Calculations on Rb2Sn2SbBi (Cm, monoclinic) with PBEsol yield a volume of the unit cell (Z = 2) of 465.9 Å³ and a volume per atom of 38.83 Å³.
Calculations on wurtzite zinc(II) oxide with WC yield a volume of the unit cell of 47.40 Å³ and a number of atoms in the cell of 4.
Calculations on Ba3LaS4 (P2/c, monoclinic) with r2SCAN yield a volume of the unit cell (16 atoms) of 491.9 Å³ and a volume per atom of 30.74 Å³.
With MACE-MPA-0 (machine-learned potential), we obtain for Y2InSn5 (I4/mmm, tetragonal) a volume of the unit cell of 417.9 Å³ and a number of atoms in the cell of 16.
Calculations on KBaSb2O6 (Fm-3m) with r2SCAN yield a volume of the unit cell of 555.2 Å³, a number of atoms in the cell of 40 and a volume per atom of 13.88 Å³.
Calculations on Mo2S2SeTe (P3m1, trigonal) with PBE+D2 yield a volume of the unit cell of 122.5 Å³ and a number of formula units Z of 1.
With rigid-ion Morse (force field), we obtain for Ti3GeO8 (Immm, orthorhombic) a volume of the unit cell of 244.7 Å³ and a number of formula units Z of 2.
Calculations on CdMg2Bi2 (P-3m1, trigonal) with PET-OMat-S (machine-learned potential) yield a volume of the unit cell of 148.3 Å³, a number of formula units Z of 1 and a volume per atom of 29.67 Å³.
With r2SCANh, we obtain for lanthanum gallium garnet (Ia-3d, cubic) a volume of the unit cell (Z = 8) of 2016 Å³.
Calculations on NbHfAl (Imma) with r2SCAN yield a volume of the unit cell (Z = 4) of 226.8 Å³.
With r2SCAN, we obtain for silicon dioxide (P6222, hexagonal) a volume of the unit cell of 122.9 Å³ and a number of formula units Z of 3.
Calculations on Cd5HgSe3Te3 (Cm) with Stillinger-Weber (force field) yield a volume of the unit cell (Z = 2) of 738.8 Å³ and a volume per atom of 30.78 Å³.
Calculations on Ta3V3Pt2 (R32) with r2SCAN yield a volume of the unit cell (hexagonal axes) of 374.4 Å³ and a number of atoms in the cell of 24.
Calculations on CaIn2SiO6 (Cc, monoclinic) with PBEsol yield a volume of the unit cell (Z = 4) of 519.9 Å³.
With PET-MAD-S 1.6 (machine-learned potential), we obtain for Ba2ZrPbO6 (I4/m, tetragonal) a volume of the unit cell of 306.2 Å³ and a number of atoms in the cell of 20.
With PET-OMat-S (machine-learned potential), we obtain for BaCu2As2 (I4/mmm, tetragonal) a volume of the unit cell (Z = 2) of 210.4 Å³.